DFT results

yttrium fluoride (P-3c1), zirconium-on-yttrium substitution | HSE06 | transition level above valence band (-2/-3) 8.92 eV | transition level below conduction band (-2/-3) 1.09 eV
Sn3GeSi8 (P3m1), phosphorus-on-silicon substitution (site 6 of 8), 1 in every 24 substituted | r2SCAN | computed gap between filled and empty levels 0.000 eV
Ba2LaBiO6 (P21/c) | r2SCAN shifted to the HSE06 gap | onset of direct absorption at 1 per μm 3.99 eV | computed onset above band gap 0.46 eV | onset of direct absorption at 10 per μm 4.30 eV | direct absorption at 589 nm 0.00 per μm | efficiency of an ideal solar cell 0.5 μm thick by direct absorption 0.0 %
Cd4Hg2STe5 (P3m1) | r2SCAN | lowest optical phonon at the zone centre (negative if imaginary) 13.39 cm⁻¹
Ba6Sr2Ni (Fm-3m) | Meep, on r2SCAN | wire-grid extinction ratio at 193 nm -6.8 dB | wire-grid transmittance at 193 nm 6 %
Mn5Nb(PO4)6 (P1) | r2SCAN+U | energy above hull 39 meV/atom | density 3.45 g/cm³
CaMn2(P2O7)2 (P1) | r2SCAN+U and HSE06 | largest shear thickness coupling k2 14.5 % | largest clamped film e31f 0.87 C/m² | largest harvesting figure 10.5 GPa
BaBiO2(NO3) (Cm) | r2SCAN | powder d 2.88 pm/V | largest d with pump and harmonic polarised alike 4.50 pm/V | Miller ratio 0.213 pm/V
Ba4YIr3O12 (C2/m) | r2SCAN | field gradient Vzz (Y) 0.98 ×10²¹ V/m² | field gradient's asymmetry (Y) 0.14
ordered Ga0.5Al0.5Te (P-6m2) | r2SCAN+rVV10 | mean Bader basin volume (Ga) 20.0 Å³ | mean Bader basin volume (Al) 11.7 Å³ | mean Bader basin volume (Te) 44.2 Å³
YMn4Am3O12 (Pm) | r2SCAN+U | plasma frequency 0.19 eV | rms Fermi velocity 0.88 ×10⁵ m/s | lowest plasma frequency 0.11 eV | highest plasma frequency 0.27 eV | resistivity times mean free path along best axis 765 ×10⁻¹⁶ Ω m² | spin polarisation of current -53 %
Ca2Au8Zn3Ga (C222) | r2SCAN | plasma frequency 4.92 eV | rms Fermi velocity 7.20 ×10⁵ m/s | resistivity times mean free path 16.6 ×10⁻¹⁶ Ω m² | lowest plasma frequency 4.71 eV | highest plasma frequency 5.29 eV | resistivity times mean free path along best axis 14.6 ×10⁻¹⁶ Ω m²
PtSi(110)/Si0.5Ge0.5(111) interface with interstitial Cl, incorporated dose: 1.25x10^14 at/cm2 | r2SCAN (remark: the Fermi level reaches a band edge; a lone dopant may differ; an idealized interface; this method failed its lab check) | shift of the electron barrier (doped less clean) -0.02 eV
KMnBr5 (P-1) | r2SCAN+U+rVV10 | effective density of valence states at 300 K 2.7e+20 per cm³ | distance to the next valence band of its spin 0.00 eV | distance to the valence top of the other spin 0.01 eV
amorphous silicon aluminum yttrium oxide (Si0.68Al0.21Y0.11O1.84) | r2SCAN+rVV10 (remark: a learned potential made the glass) | harmonic heat capacity (500 K) 0.888 J/(g K) | harmonic heat capacity (600 K) 0.943 J/(g K)
GdRu3B2 (P6/mmm) | r2SCAN | bulk modulus 230 GPa
Ta4Si3P (R-3m) | PBEsol | density of states within about 0.2 eV of the Fermi level 0.379 states/eV per atom
MnSnSe4 (P2/m), temp. 600 K | r2SCAN+rVV10 | frequency below which heat is carried (50%) 48 cm-1 | frequency below which heat is carried (90%) 96 cm-1
gadolinium hafnate (Fd-3m), (110) facet | r2SCAN | surface ionization energy 5.65 eV
Rb2Hg2TeO6 (C2/m) | r2SCAN | hole mass (along b) 1.4 m_e | hole mass (at 5° from a) 7.9 m_e | hole mass (at 5° from the normal to the ab plane) 28 m_e
CaNbVO6 (P-1), P-1 ordering, 67% unlike pairs | r2SCAN (remark: doubtful) | hole mass (harmonic mean over directions) 2.918 m_e
ZrO(SeO4) (C2/c) | r2SCAN | r2SCAN gap without the coupling 3.20 eV
YVOSe2 (C2/m), at 10 GPa | PBEsol+SOC | density of states within about 0.2 eV of the Fermi level 0.710 states/eV per atom | largest spin moment on one atom 1.810 μB | largest orbital moment on one atom, in size 0.039 μB
Co2SbTe3 (Pm) | r2SCAN | shear modulus 56.6 GPa | Young's modulus 140 GPa | Poisson ratio 0.23 | density 7.98 g/cm³ | hydrostatic bulk modulus 86.8 GPa | universal anisotropy index 0.24
Ni3B on 4H-SiC(000-1) | r2SCAN with HSE06 band edges (remark: this method failed its lab check) | electron barrier 1.21 eV | hole barrier 1.92 eV
LaOs2Si2 (I4/mmm), (101) surface, ending in Si over Os | r2SCAN | surface energy 2.25 J/m²
Pr3WO6(BO3) (P63), temp. 600 K | r2SCAN | median free path (heat carriers) 14 nm | median speed (heat carriers) 2.7 km/s | median lifetime (heat carriers) 4.2 ps
Pb3MgCl8 (R-3m) | r2SCAN shifted to the HSE06 gap + spin-orbit coupling | refractive index at long wavelengths 2.00 | electronic permittivity 3.99 | refractive index at 589 nm 2.07 | birefringence at long wavelengths 0.119 | birefringence at 589 nm 0.134 | Abbe number 18
ScPd8Sb2 (Immm) | r2SCAN | unscreened plasma energy of free electrons 3.90 eV | least unscreened plasma energy over polarisations 3.00 eV | plasmonic quality −ε1/ε2 at 633 nm 0.14 | sunlight absorbed by an opaque piece 41 % | daylight through a 10 nm film 24 % | width of hyperbolic range 0.00 eV
CuPt3O4 (Cmmm) | r2SCAN+U | density 11.95 g/cm³ | energy above competing phases 41 meV/atom | states at Fermi level 0.41 per eV per atom
PbAs2O6 (P63/mcm) | r2SCAN | field gradient Vzz (O) -11.6 ×10²¹ V/m² | field gradient's asymmetry (O) 0.78 | quadrupole coupling size (O) 7.20 MHz | highest NQR line (O) 1.98 MHz
Sr2BiNbO6 (Pn-3) | r2SCAN | electrons per atom (filled shells, O 2p) 5.1 | band centre from the valence band top (filled shells, O 2p) -3.13 eV